First-principles data

At the r2SCAN+U level, Ra2ScUO6 (space group Fm-3m) shows a highest O NQR frequency of 0.006 MHz.
At the r2SCAN+U level, BaCu3Ti4O12 (space group Im-3) shows a highest O NQR frequency of 0.711 MHz.
At the r2SCAN+rVV10 level, Cs2AgCmBr6 (space group Fm-3m) shows a highest Br NQR frequency of 44.9 MHz.
At the r2SCAN+U level, Sr2CoTaO6 (space group Fm-3m) shows a highest O NQR frequency of 1.20 MHz.
According to DFT (r2SCAN), La2CS (space group R-3m) has a highest S NQR frequency of 0.138 MHz.